Computed values

Crystal, Symmetry, Functional, States at the Fermi level [per eV per atom]
Hf4MoPd, P4/mmm, DFT-r2SCAN, 1.16
CuMnFeS4, P4122, DFT-r2SCAN, 0.067